Simulation summary

DFT (r2SCAN) run on tetragonal Mg4PdAg (space group #123) finished: Pd 4d projected DOS at the Fermi level (states/eV per Pd atom) = 0.12, Ag 4d projected DOS at the Fermi level (states/eV per Ag atom) = 0.022
DFT (r2SCAN) run on monoclinic Zr2Pd4Al3 (space group #12) finished: Zr 4d projected DOS at the Fermi level (states/eV per Zr atom) = 0.90, Pd 4d projected DOS at the Fermi level (states/eV per Pd atom) = 0.26, Al 3p projected DOS at the Fermi level (states/eV per Al atom) = 0.33
r²SCAN+rVV10 run on monoclinic K2SnBi2 (space group #12) finished: Sn 5s projected DOS at the Fermi level (states/eV per Sn atom) = 0.030, Sn 5p projected DOS at the Fermi level (states/eV per Sn atom) = 0.029, Bi 6s projected DOS at the Fermi level (states/eV per Bi atom) = 0.003, Bi 6p projected DOS at the Fermi level (states/eV per Bi atom) = 0.072
DFT (r2SCAN) run on Ni2Ir (space group C2/m) finished: Ni 3d projected DOS at the Fermi level (states/eV per Ni atom) = 1.08, Ir 5d projected DOS at the Fermi level (states/eV per Ir atom) = 0.95
DFT (r2SCAN) run on cubic Co10GaB3 (space group #225) finished: Co 3d projected DOS at the Fermi level (states/eV per Co atom) = 1.15, Ga 4s projected DOS at the Fermi level (states/eV per Ga atom) = 0.068, Ga 4p projected DOS at the Fermi level (states/eV per Ga atom) = 0.25, B 2p projected DOS at the Fermi level (states/eV per B atom) = 0.17
DFT (r2SCAN) run on BaMgZnGa (space group R3m) finished: Ba 5d projected DOS at the Fermi level (states/eV per Ba atom) = 1.08, Zn 3d projected DOS at the Fermi level (states/eV per Zn atom) = 0.008, Ga 4s projected DOS at the Fermi level (states/eV per Ga atom) = 0.027, Ga 4p projected DOS at the Fermi level (states/eV per Ga atom) = 0.83
r²SCAN+rVV10 run on monoclinic Nb7Te12 (space group #12) finished: Nb 4d projected DOS at the Fermi level (states/eV per Nb atom) = 1.06, Te 5s projected DOS at the Fermi level (states/eV per Te atom) = 0.010, Te 5p projected DOS at the Fermi level (states/eV per Te atom) = 0.18
DFT (r2SCAN) run on cubic TmBe13 (space group #226) finished: Tm 5d projected DOS at the Fermi level (states/eV per Tm atom) = 0.54
DFT (r2SCAN) run on orthorhombic Zr3NiIr2Zn2Ga (space group #38) finished: Zr 4d projected DOS at the Fermi level (states/eV per Zr atom) = 0.88, Ni 3d projected DOS at the Fermi level (states/eV per Ni atom) = 0.45, Ir 5d projected DOS at the Fermi level (states/eV per Ir atom) = 0.41, Zn 3d projected DOS at the Fermi level (states/eV per Zn atom) = 0.013, Ga 4s projected DOS at the Fermi level (states/eV per Ga atom) = 0.042, Ga 4p projected DOS at the Fermi level (states/eV per Ga atom) = 0.52
DFT (r2SCAN) run on cubic Cr4RhIr (space group #216) finished: Cr 3d projected DOS at the Fermi level (states/eV per Cr atom) = 0.54, Rh 4d projected DOS at the Fermi level (states/eV per Rh atom) = 0.41, Ir 5d projected DOS at the Fermi level (states/eV per Ir atom) = 0.44
DFT (r2SCAN) run on Mg2Pd4Al3 (space group C2/m) finished: Pd 4d projected DOS at the Fermi level (states/eV per Pd atom) = 0.21, Al 3p projected DOS at the Fermi level (states/eV per Al atom) = 0.45
DFT (r2SCAN) run on triclinic Hf8Ni21 (space group #2) finished: Hf 5d projected DOS at the Fermi level (states/eV per Hf atom) = 0.59, Ni 3d projected DOS at the Fermi level (states/eV per Ni atom) = 0.50
DFT (r2SCAN) run on tetragonal Ta2Tc (space group #139) finished: Ta 5d projected DOS at the Fermi level (states/eV per Ta atom) = 0.30, Tc 4d projected DOS at the Fermi level (states/eV per Tc atom) = 0.18
DFT (r2SCAN) run on tetragonal MgMnPd6 (space group #123) finished: Mn 3d projected DOS at the Fermi level (states/eV per Mn atom) = 0.21, Pd 4d projected DOS at the Fermi level (states/eV per Pd atom) = 0.91
DFT (r2SCAN) run on Sc3CoAu (space group Fmmm) finished: Sc 3d projected DOS at the Fermi level (states/eV per Sc atom) = 0.71, Co 3d projected DOS at the Fermi level (states/eV per Co atom) = 0.26, Au 5d projected DOS at the Fermi level (states/eV per Au atom) = 0.086
r²SCAN+rVV10 run on tetragonal Sr4Ni3Bi8 (space group #115) finished: Sr 4d projected DOS at the Fermi level (states/eV per Sr atom) = 0.48, Ni 3d projected DOS at the Fermi level (states/eV per Ni atom) = 0.75, Bi 6s projected DOS at the Fermi level (states/eV per Bi atom) = 0.015, Bi 6p projected DOS at the Fermi level (states/eV per Bi atom) = 0.55